Calculated properties

## F-43m CuCl(110) on Fd-3m La2Hf2O7(110)
r²SCAN+rVV10 results
work per unit area to separate the interface into two free surfaces: 0.607 J/m^2
shortest nearest-neighbor distance across the interface: 1.82 Å
interfacial dipole shift: 1.87 eV

## cubic AlP(110) deposited on rhombohedral Ga2O3(01-12)
r²SCAN+rVV10 results
work per unit area to separate the interface into two free surfaces: 1.28 J/m^2
shortest nearest-neighbor distance across the interface: 1.71 Å
interfacial dipole shift: 0.85 eV

## P6/mmm SrPd5(0001) on P63/mmc Ru(0001)
r²SCAN+rVV10 results
work per unit area to separate the interface into two free surfaces: 4.26 J/m^2
shortest nearest-neighbor distance across the interface: 2.69 Å
CPD: -0.0423 eV

## bilayer VNi2Te3
r²SCAN+rVV10 results
remark: this method failed a lab check: work of separation
energy per unit area required to separate the layers: 0.353 J/m^2

## Im-3 IrAs3(110) on Fm-3m BaF2(110)
r²SCAN+rVV10 results
work per unit area to separate the interface into two free surfaces: 0.61 J/m^2
shortest nearest-neighbor distance across the interface: 2.19 Å
interfacial dipole shift: 1.88 eV

## cubic GaSb(100) deposited on hexagonal GdInO3(10-10)
r²SCAN+rVV10 results
work per unit area to separate the interface into two free surfaces: 1.24 J/m^2
shortest nearest-neighbor distance across the interface: 1.85 Å
interfacial dipole shift: 0.92 eV

## hexagonal CdS(0001)A deposited on rhombohedral Fe2O3(0001)
r²SCAN+rVV10 results
work per unit area to separate the interface into two free surfaces: 1.15 J/m^2
shortest nearest-neighbor distance across the interface: 2.30 Å
interfacial dipole shift: 0.59 eV

## monoclinic Pb2O3(100) deposited on trigonal Si3N4(10-10)
r²SCAN+rVV10 results
work per unit area to separate the interface into two free surfaces: 2.32 J/m^2
shortest nearest-neighbor distance across the interface: 1.63 Å
interfacial dipole shift: -1.62 eV

## P4/nmm LaOBr(001) on Immm Sr2PdO3(001)
r²SCAN+rVV10 results
work per unit area to separate the interface into two free surfaces: 0.357 J/m^2
shortest nearest-neighbor distance across the interface: 3.18 Å
interfacial dipole shift: 0.218 eV

## trigonal Ti6O(10-10) deposited on cubic LaAlO3(110)
r²SCAN+rVV10 results
remark: this method failed a lab check: work of separation
work per unit area to separate the interface into two free surfaces: 2.19 J/m^2

## monoclinic In6S7(001) deposited on orthorhombic RuAl2(001)
r²SCAN+rVV10 results
work per unit area to separate the interface into two free surfaces: 1.25 J/m^2
shortest nearest-neighbor distance across the interface: 2.25 Å
interfacial dipole shift: 0.39 eV

## Pm-3m YMg(100) on Fm-3m SrS(100)
r²SCAN+rVV10 results
remark: this method failed a lab check: work of separation
work per unit area to separate the interface into two free surfaces: 0.806 J/m^2

## Pmmn Cu3Al(001) on Fm-3m Ni(111)
r²SCAN+rVV10 results
work per unit area to separate the interface into two free surfaces: 3.89 J/m^2
shortest nearest-neighbor distance across the interface: 2.36 Å
CPD: -0.47 eV

## rhombohedral Bi2Te2S(0001) deposited on rhombohedral Al4C3(0001)
r²SCAN+rVV10 results
work per unit area to separate the interface into two free surfaces: 0.365 J/m^2
shortest nearest-neighbor distance across the interface: 3.21 Å
interfacial dipole shift: 0.681 eV

## Zn(0001)/Mo-terminated MoB2(0001)
r²SCAN+rVV10 results
reversible work per unit area to separate the interface into two free surfaces: 3.35 J/m^2
W_ad (capped at 2γ_metal): 1.15 J/m^2
wetting angle: 0 degrees
interfacial spacing d: 2.24 Å

## Na(110)/TaSi2(11−21)
r²SCAN+rVV10 results
reversible work per unit area to separate the interface into two free surfaces: 1.27 J/m^2
W_ad (capped at 2γ_metal): 0.53 J/m^2
wetting angle: 0 degrees
interfacial spacing d: 2.38 Å

## tetragonal Hf3Si2(110) deposited on orthorhombic Sr2Nb2O7(010)
r²SCAN+rVV10 results
remark: this method failed a lab check: work of separation
work per unit area to separate the interface into two free surfaces: 2.49 J/m^2

## cubic BaSnO3(110) deposited on cubic InP(110)
r²SCAN+rVV10 results
work per unit area to separate the interface into two free surfaces: 1.31 J/m^2
shortest nearest-neighbor distance across the interface: 2.18 Å
interfacial dipole shift: -0.898 eV

## hexagonal Mg(0001) deposited on tetragonal Zr3Ge(110)
r²SCAN+rVV10 results
work per unit area to separate the interface into two free surfaces: 2.22 J/m^2
shortest nearest-neighbor distance across the interface: 3.01 Å
CPD: 0.136 eV

## hexagonal NbSe2(0001) deposited on hexagonal YGa2(0001)
r²SCAN+rVV10 results
work per unit area to separate the interface into two free surfaces: 2.87 J/m^2
shortest nearest-neighbor distance across the interface: 2.67 Å
CPD: 2.05 eV

## Ni(001)/MgCO3(10−14)
r²SCAN+rVV10 results
remark: this method failed a lab check: a work of adhesion's change between two substrates
reversible work per unit area to separate the interface into two free surfaces: 0.73 J/m^2
W_ad (capped at 2γ_metal): 0.73 J/m^2
wetting angle: 138 degrees

## P-6m2 MoP(10-11) on C2/m Al2O3(100)
r²SCAN+rVV10 results
remark: this method failed a lab check: work of separation
work per unit area to separate the interface into two free surfaces: 0.82 J/m^2

## Pmmn Cu3Sn(001) on Cmce Bi2TeO6(110)
r²SCAN+rVV10 results
remark: this method failed a lab check: work of separation
work per unit area to separate the interface into two free surfaces: 1.34 J/m^2

## monoclinic Pd5B2(201) deposited on rhombohedral TlSbTe2(0001)
r²SCAN+rVV10 results
remark: this method failed a lab check: work of separation
work per unit area to separate the interface into two free surfaces: 1.38 J/m^2